DFT (r2SCAN) predicts that LaLiGe<sub>2</sub> (space group No. 62) has an average Bader charge of Li of 0.85 e, an average Bader charge of La of 1.45 e and an average Bader charge of Ge of -1.15 e.
r²SCAN+rVV10 predicts that the 119Sn Mössbauer spectrum of Cd2SnS4 (space group I-4) has a chemical isomer shift of tin relative to SnO<sub>2</sub> or CaSnO<sub>3</sub> of 1.32 mm/s, a quadrupolar splitting for Sn of 0.10 mm/s, an EFG V<sub>zz</sub> (Sn) of -1.21 ×10²¹ V/m² and a η<sub>Q</sub>(Sn) of 0.00.
DFT (LDA) predicts that ZnTe has a high-frequency dielectric constant of 9.15. As measured, it has an electronic permittivity of 7.3 (cubic, 300 K).
MACE-MPA-0 (machine-learned potential) predicts that Pb<sub>2</sub>Sb<sub>2</sub>O<sub>4</sub>BrCl (space group No. 38) has a cell volume per atom of 20.5 Å³/atom.
r²SCAN+rVV10 predicts that C<sub>19</sub>H<sub>18</sub>O<sub>3</sub> (space group No. 9) has a ΔE<sub>hull</sub> of 199 meV per atom, an E<sub>coh</sub> of 5.06 eV/atom and a calculated density of 1.37 g/cm3.
DFT (r2SCAN) predicts that CoTi<sub>4</sub>Ge (space group No. 124) has an E<sub>f</sub> of -0.37 eV/atom.
hybrid DFT (HSE06) predicts that Bi<sub>8</sub>S<sub>9</sub> (space group No. 166) has a calculated bandgap of 0.00 eV.
DFT (r2SCAN) predicts that Al<sub>2</sub>Au<sub>8</sub>Ag<sub>3</sub> (space group No. 10) has an average volume of silver atoms by Bader partitioning of 17.3 Å³, an average volume of gold atoms by Bader partitioning of 22.1 Å³ and an average volume of aluminum atoms by Bader partitioning of 5.7 Å³.
DFT (r2SCAN) gives Na2BiScS4 (space group P2/m) a hole effective mass m<sub>h</sub>* at 7° from [100] of 0.39 mₑ, a hole eff. mass (b direction) of 2.0 mₑ and a m<sub>h</sub> at 7° to the (001) plane normal of 3.9 mₑ.
DFT (r2SCAN) predicts that NbCrLi<sub>4</sub>Te<sub>2</sub>O<sub>12</sub> (space group No. 1) has a ΔE<sub>hull</sub> of 24 meV per atom, an E<sub>coh</sub> of 4.72 eV/atom, a calculated density of 5.13 g/cm3 and a formation energy with SOC of -1.975 eV/atom.
r²SCAN+rVV10 with HSE06 band edges predicts that Cd<sub>i</sub> in ZnCd<sub>2</sub>Te<sub>3</sub> (space group No. 9) (defect formation energy minimized over growth conditions) (remark: further charges may be stable) has a defect formation enthalpy with the Fermi energy at midgap of 1.45 eV.
hybrid DFT (HSE06) predicts that Cd<sub>Ga</sub> in amorphous Ga<sub>40</sub>O<sub>60</sub> (remark: this method failed its lab check; a learned potential made the glass) has a σ of ε(0/-1) − E<sub>VBM</sub> over sites of 0.12 eV.
DFT (r2SCAN) gives SnZnMn<sub>4</sub>C<sub>2</sub> (space group No. 187) an E<sub>f</sub> of 0.01 eV/atom.
r²SCAN+rVV10 predicts that OsSb<sub>2</sub>(010)/LaVO<sub>4</sub>(001) has a work of separation of 0.389 J/m^2, a shortest nearest-neighbor distance across the interface of 2.17 Å and an interfacial dipole shift of 0.111 eV.
DFT (r2SCAN) gives Cu<sub>2</sub>Mg<sub>2</sub>Ba<sub>3</sub>P<sub>4</sub> (space group No. 164) (at a temperature of 600 K) an intragranular κ<sub>lat</sub> along the a axis (grain size 100 nm) of 1.3 W/m-K, an intragranular κ<sub>lat</sub> along the b axis (grain size 100 nm) of 1.3 W/m-K and a single-grain lattice thermal conductivity κ<sub>l</sub> (c axis, 100 nm grain) of 0.87 W/m-K.
DFT (r2SCAN) predicts that Rh<sub>3</sub>RuCsGeAs<sub>2</sub> (space group No. 65) has a cell volume per atom of 21.0 Å³/atom.